First-principles data

Compound, Symmetry, Theory, Remark, Result
ZnSc2CrO6, P-1, r²SCAN+U, -, unit cell volume (Z = 2) 222.4 Å³; volume per atom 11.12 Å³
iron orthotantalate, P21/c, DFT (PBEsol), not the ground state, unit cell volume 133.5 Å³; number of atoms in the cell 12
Pd5Te2, C2/m, PET-OMat-S (machine-learned potential), -, unit cell volume (28 atoms) 501.5 Å³; volume per atom 17.91 Å³
Sr2HfTiO6, I4/m, DFT (PBEsol), -, unit cell volume (20 atoms) 252.5 Å³; volume per atom 12.62 Å³
In2Ga3Al2As7, R3m, PET-OMat-S (machine-learned potential), -, unit cell volume (hexagonal axes) 1065 Å³; number of atoms in the cell 42
GeNbCSn, P3m1, DFT (r2SCAN), -, unit cell volume (Z = 1) 74.30 Å³
Ba3Sc4O9, R-3m, DFT (r2SCAN), -, "unit cell volume (hexagonal axes, Z = 3) 691.2 Å³"
HfCrSb2, P-3m1, DFT (PBEsol), -, unit cell volume (4 atoms) 86.50 Å³
BeAl2SiN4, Pc, HSE06+D3, -, unit cell volume (16 atoms) 145.4 Å³
ordered In0.75Al0.25N, Pm, GFN1-xTB (tight binding), -, unit cell volume 128.4 Å³; number of atoms in the cell 8
platinum monoboride, P63/mmc, DFT (PBEsol), -, unit cell volume (4 atoms) 43.38 Å³
Si3Ge5, Pmm2, DFT (PBEsol), -, unit cell volume 173.0 Å³; number of formula units Z 1
Na2BeGe3, Pmmn, r²SCAN+rVV10, -, unit cell volume 253.9 Å³; number of formula units Z 2; volume per atom 21.16 Å³
H2SiO, I41, r²SCAN+D4, -, unit cell volume 405.4 Å³; number of formula units Z 8; volume per atom 12.67 Å³
In2Al3PAs4, Imm2, WC, -, unit cell volume 495.6 Å³; number of formula units Z 2
Ca2HgTh3N4, R-3m, DFT (r2SCAN), -, "unit cell volume (hexagonal axes, Z = 3) 578.7 Å³"